Computed values

We ran DFT (r2SCAN) on GaMo4Te4S4 [No. 216] and found that its energy above the hull (EAH) is 0.0 meV/atom, its atomization energy per atom is 4.21 eV/atom, its mass per unit volume is 5.99 g/cm^3 and its formation energy per atom including spin-orbit coupling is -0.643 eV/atom. We ran r2SCAN+rVV10 on plutonium tetrachloride [No. 65] and found that its site-resolved magnetic moment (Pu) is 3.88 μ_B. When C14H19NO3 [No. 4] is calculated with r2SCAN+rVV10, the electron effective mass m_n* (density of states) is 18 mₑ, the effective conduction band density of states (300 K) is 1.8e+21 cm^-3, the energy separation to the next conduction band is 0.00 eV, the hole effective mass is 19 mₑ, the hole density-of-states effective mass is 12 mₑ and the effective density of states in the valence band at 300 K is 1e+21 cm^-3. When Y4Rh3Ag [P4/mmm] is calculated with DFT (r2SCAN), the bulk modulus B_0 is 100 GPa. We ran r2SCAN+U on FeGaSbO6 [No. 15] and found that its effective density of states in the valence band at 300 K is 1e+20 cm^-3, its VB1–VB2 splitting in the spin channel of the VBM is 0.02 eV and its separation of the valence-band edges of the two spin channels is 0.06 eV. We ran DFT (r2SCAN) on tristrontium uranate [No. 14] and found that its C11 is 168 GPa, its C12 is 79.3 GPa, its C13 is 67.0 GPa, its C22 is 180 GPa, its C23 is 65.2 GPa and its C33 is 150 GPa. We ran DFT (PBEsol) on LaMnSiN [No. 129] (ε_[001] = -1.2%, uniaxial) and found that its average strain perpendicular to the loading direction is 0.372 %. When Ag3Cr3TiS8 [Cm] is calculated with DFT (r2SCAN), the G is 22.2 GPa, the Young's modulus E is 59.8 GPa, the Poisson's ratio ν is 0.35, the mass per unit volume is 4.53 g/cm^3, the modulus of hydrostatic compression is 62.5 GPa and the elastic anisotropy (universal index) is 3.7. When LaNi3P2 [No. 12] is calculated with DFT (r2SCAN), the nearest-neighbour Ni–P distance is 2.19 Å and the nearest-neighbour La–P distance is 3.03 Å. When YIr2Ga5 [No. 71] is calculated with DFT (r2SCAN) (remark: metallic, and in good metals electrons carry most of the heat), the B/G is 3.81, the P-wave velocity V_P is 3.95 km s⁻¹, the shear sound velocity is 1.74 km s⁻¹, the Debye-averaged speed of sound is 1.97 km s⁻¹, the T_D is 226 K and the κ_L,min is 0.61 W/(m·K). We ran DFT (r2SCAN) on Sr4Zn3In [No. 25] and found that its C44 is 14.8 GPa, its C55 is 11.0 GPa and its C66 is 18.6 GPa. When Na4CeY3Se8 [No. 166] is calculated with r2SCAN+rVV10, the maximum spin moment within an atomic sphere is 1.01 μ_B. We ran r2SCAN+rVV10 on a film of gallium(010) on niobium disilicide (0001) and found that its interfacial work of separation is 2.35 J/m2, its work of adhesion (capped at twice the metal surface energy) is 2.35 J/m2 and its equilibrium interface separation d_eq is 2.18 Å. When a Mn-for-Sb substitution in double perovskite Ba2YSbO6 is calculated with r2SCAN with HSE06 band edges, the spectral width of the emission at T = 300 K (h⁺ capture, initial q = -2) is 0.69 eV. When Sr2PtZnN [P4/mmm] is calculated with DFT (r2SCAN), the volume per atom is 22.6 Å3/atom. We ran r2SCAN with HSE06 band edges on a Cd-on-Ag antisite in Ag2CdO4 [No. 88] (chemical potentials set by the host's decomposition products) and found that its formation energy E_f of the defect with charge -1 for a Fermi level at the top of the valence band is 3.21 eV. We ran DFT (r2SCAN) on Y2NiGa12 [No. 125] and found that its electric field gradient V_zz at Y is -0.79 ×10²¹ V/m², its asymmetry parameter η of the Y EFG tensor is 0.03, its electric field gradient V_zz at Ni is -0.76 ×10²¹ V/m², its asymmetry parameter η of the Ni EFG tensor is 0.00, its magnitude of the Ni quadrupole coupling constant is 2.97 MHz and its highest zero-field quadrupole resonance frequency of the Ni nuclei is 1.48 MHz. We ran r2SCAN+rVV10 on La6As3P2S [No. 12] and found that its average QTAIM charge of La is 1.68 e, its average QTAIM charge of As is -1.70 e, its average QTAIM charge of P is -1.77 e and its average QTAIM charge of S is -1.44 e. We ran r2SCAN+rVV10 on LaAgSb2 [P4/nmm] and found that its rms displacement of La along c at 298 K is 0.088 Å, its rms displacement of La perpendicular to c at 298 K is 0.080 Å, its rms displacement of Ag along c at 298 K is 0.106 Å, its rms displacement of Ag perpendicular to c at 298 K is 0.118 Å, its rms displacement of Sb along c at 298 K is 0.099 Å and its rms displacement of Sb perpendicular to c at 298 K is 0.089 Å. When RaSi7P10 [P1] is calculated with DFT (r2SCAN), the electric field gradient V_zz at Ra is -10.3 ×10²¹ V/m² and the asymmetry parameter η of the Ra EFG tensor is 0.76. We ran DFT (r2SCAN) on D022 titanium trialuminide [No. 139] and found that its tensile strain at maximum stress is 28 % and its ideal strength under tension parallel to c is 27.5 GPa. We ran r2SCAN+U shifted to the HSE06 gap on Rb2UI4Cl2 [C2/m] and found that its calculated energy difference ΔE (absorption onset minus band gap) is 0.27 eV, its direct absorption onset at α = 10 μm⁻¹ is 4.27 eV, its α_dir(589 nm) is 0.00 per μm and its maximum theoretical PV efficiency for a 0.5-micrometer-thick absorber (direct absorption only) is 6.6 %. When α-MnS [Fm-3m] is calculated with r2SCAN and HSE06, the position of the strongest infrared absorption band is 177 cm^-1, the absolute infrared intensity of the most intense band is 1000 km/mol, the total infrared intensity is 1000 km/mol and the ω_LO,max is 318 cm^-1. When cis-diamminedichloroplatinum(II) is calculated with r2SCAN+rVV10, the m_h* along c is 0.31 mₑ.